Calculated properties

According to PET-OMAD-S (machine-learned potential), Mg₂ZnTe₃ in I4̄m2 has a shear modulus (VRH average) of 14.16 GPa, a Young's modulus E in the Hill approximation of 37.86 GPa, a stiffness matrix element C11 of 61.34 GPa, a stiffness matrix element C12 of 21.06 GPa, a stiffness matrix element C13 of 32.67 GPa and a stiffness matrix element C33 of 52.36 GPa.

According to PET-MAD-S 1.6 (machine-learned potential), magnesium metasilicate (MgSiO₃) in R3̄c has a shear modulus (VRH average) of 62.28 GPa, a Young's modulus E in the Hill approximation of 157.6 GPa, a stiffness matrix element C11 of 266.1 GPa, a stiffness matrix element C12 of 93.34 GPa, a stiffness matrix element C13 of 44.94 GPa and a stiffness matrix element C33 of 158.1 GPa. In experiments on MgSiO3 (orthorhombic perovskite, Pnma), the shear modulus is 184 GPa. In experiments on MgSiO3 (phase not stated), the Young's modulus is 90 GPa (ceramic).

According to PET-OMAD-S (machine-learned potential), 3R-copper aluminum oxide has a shear modulus (VRH average) of 76.54 GPa, a Young's modulus E in the Hill approximation of 201.1 GPa, a highest Γ-point phonon frequency of the simulation cell of 746.8 cm⁻¹, a Poisson's ratio (Hill) of 0.314, a longitudinal sound velocity vl (polycrystalline) of 7.414 km/s and a shear sound speed (polycrystalline) of 3.864 km/s.

At the DFT (PBEsol) level, Sc₂GaN₃ in I4/mmm shows a shear modulus (VRH average) of 145.6 GPa, a Young's modulus E in the Hill approximation of 354.9 GPa, a stiffness matrix element C11 of 420.9 GPa, a stiffness matrix element C12 of 68.35 GPa and a stiffness matrix element C13 of 136.9 GPa.